Task: estimate the r2SCAN+rVV10 result for triclinic C₁₄H₁₂ClNO₂S (space group P1̄, no. 2).
Answer: unit cell volume 633.6 Å³, number of atoms in the cell 62 and volume per atom 10.22 Å³

Task: estimate the MACE-MPA-0 (machine-learned potential) result for monoclinic ordered GaP₀.₂₅As₀.₅Sb₀.₂₅ (space group Pm, no. 6).
Answer: unit cell volume 194.9 Å³, number of atoms in the cell 8 and volume per atom 24.36 Å³

Task: estimate the r2SCAN+rVV10 result for matlockite-type BaIF (space group P4/nmm, no. 129).
Answer: unit cell volume (6 atoms) 170.9 Å³

Task: estimate the DFT (r2SCAN) result for CoSe (space group F-43m).
Answer: unit cell volume 168.2 Å³ and number of atoms in the cell 8

Q: What does DFT (r2SCAN) give for BaY2TiO6 (space group R3)?
A: The unit cell volume (hexagonal axes, Z = 3) is 414.9 Å³.

Q: What does rev-vdW-DF2 give for CdPbSSe (space group R3m)?
A: The unit cell volume (hexagonal axes) is 305.3 Å³ and the number of formula units Z is 3.

Task: estimate the DFT (LDA) result for CsCl-type RuAl.
Answer: unit cell volume 25.82 Å³, number of atoms in the cell 2 and volume per atom 12.91 Å³

Q: What does DFT (r2SCAN) give for orthorhombic Rb₇CaLu₆F₂₇ (space group Imm2, no. 44)?
A: The unit cell volume (Z = 2) is 1636 Å³.

Q: What does DFT (r2SCAN) give for cubic SrMn₂H₆ (space group Fd3̄m, no. 227)?
A: The unit cell volume is 632.2 Å³ and the number of formula units Z is 8.

Task: estimate the DFT (r2SCAN) result for orthorhombic Sc₃Pd₄Si₄ (space group Immm, no. 71).
Answer: unit cell volume 355.7 Å³, number of formula units Z 2 and volume per atom 16.17 Å³

Q: What does DFT (r2SCAN) give for tetragonal Li₃BrF₂ (space group I4/mmm, no. 139)?
A: The unit cell volume is 147.2 Å³ and the number of formula units Z is 2.

Q: What does r2SCANh give for PbPo (space group F-43m)?
A: The unit cell volume is 406.5 Å³ and the number of formula units Z is 4.

Q: What does r2SCAN+SOC give for trigonal Sr₂In₆Sn (space group P3̄m1, no. 164)?
A: The unit cell volume is 257.9 Å³, the number of atoms in the cell is 9 and the volume per atom is 28.66 Å³.

Task: estimate the DFT (r2SCAN) result for cubic Zn₄As₂Br₃ (space group Pa3̄, no. 205).
Answer: unit cell volume 1714 Å³ and number of formula units Z 8

Task: estimate the PET-MAD-S 1.6 (machine-learned potential) result for tetragonal ordered Sn₀.₇₅Ge₀.₂₅ (space group P4̄m2, no. 115).
Answer: unit cell volume 129.1 Å³ and number of atoms in the cell 4

Task: estimate the DFT (r2SCAN) result for Ca3Ir2In3 (space group Pnma).
Answer: unit cell volume 788.2 Å³, number of formula units Z 4 and volume per atom 24.63 Å³